compound; space group; theory; formation energy [eV atom⁻¹]
calcium hafnium oxide Ca₂Hf₇O₁₆; R3̄, no. 148; PBE0; -3.58
TiCu₆Zn₆ intermetallic; Immm, no. 71; r2SCAN; -0.09